We ran r²SCAN on Be13C5N2 in P-3m1 and found that its total spin moment is 0.00 μB/formula unit.

When PtTe5 in P2/m is calculated with r²SCAN+rVV10, the magnetic moment is 0.00 μB/formula unit.

When Nb14FeIr in P4/mmm is calculated with r²SCAN, the total spin moment is 0.8 μB per formula unit.

When YCo2Ga3 in P6/mmm is calculated with r²SCAN, the net moment per formula unit is 0.00 μB.